Computed values

compound & symmetry & functional & permittivity at 633 nm (ε1) & permittivity at 633 nm (ε2) \\
\hline
FeMnV2 & P4/mmm, tetragonal & r²SCAN & 5.3 & 18 \\
Pt2Pd3Ba & P6/mmm, hexagonal & r²SCAN & -8.5 & 20 \\
Hf4C2BiS & P-6m2, hexagonal & r²SCAN & -3.7 & 17 \\
AuScGe & P-6m2, hexagonal & r²SCAN & 4.3 & 19 \\
InAuCuPd & F-43m, cubic & r²SCAN & -8.1 & 4.4 \\
Y4ON3 & Pm-3m, cubic & r²SCAN & 0.72 & 0.52 \\
Al3Ir2NiTiHf2 & Amm2, orthorhombic & r²SCAN & 2.8 & 25 \\
IrNi2Sc4 & R-3m, rhombohedral & r²SCAN & -0.50 & 12 \\
CuSrSi & P6_3/mmc, hexagonal & r²SCAN & -5.7 & 7.8 \\
Au2GeSb & Pmmn, orthorhombic & r²SCAN & -20 & 21 \\
Ag3LaCa & Cmcm, orthorhombic & r²SCAN & -9.1 & 8.6 \\
Ag2BaGeAs & I4mm, tetragonal & r²SCAN & 1.8 & 13 \\
In5Se & C2/m, monoclinic & r²SCAN & -14 & 24 \\
AlInZr4C2 & P-6m2, hexagonal & r²SCAN & 2.9 & 17 \\
CoVHf & Imma, orthorhombic & r²SCAN & -1.2 & 30 \\
Ir3RuTi4 & Fmmm, orthorhombic & r²SCAN & 17 & 23 \\
LaPd4Cu & P-6m2 & r²SCAN & -1.3 & 26 \\
GaKSb & Pmmn, orthorhombic & r²SCAN+rVV10 & 7.9 & 15 \\
Ga2MgSr2 & C2/m, monoclinic & r²SCAN & -2.1 & 17 \\
ordered In0.4Ga0.6 & Fdd2, orthorhombic & r²SCAN & -41 & 28 \\
GaAuCu2Se4 & I-42m, tetragonal & r²SCAN & 0.51 & 0.91 \\
InTi3N & C2/m, monoclinic & r²SCAN & 1.3 & 22 \\
Ga2Pt7Sr3 & R-3m, rhombohedral & r²SCAN & -4.6 & 20 \\
Zr2RuRh & P4/mmm & r²SCAN & -0.18 & 16 \\
La2SiTe & P6_3/mmc, hexagonal & r²SCAN+rVV10 & 5.0 & 7.6 \\
LaRhZnSi2 & I-4m2 & r²SCAN & 3.6 & 16 \\
ordered Hf0.5Ti0.5Fe & Fm-3m, cubic & r²SCAN & 19 & 30 \\
Zr4PN2 & Cmcm, orthorhombic & r²SCAN & -0.50 & 21 \\
PtRh6Ru & P4/mmm, tetragonal & r²SCAN & -37 & 34 \\
Pt2Ba3Sb4 & C2/m, monoclinic & r²SCAN+rVV10 & 2.5 & 13 \\
Ga4Cu & Cmmm, orthorhombic & r²SCAN & -26 & 33 \\
Pt6Sc2B & R-3m, rhombohedral & r²SCAN & 4.9 & 34 \\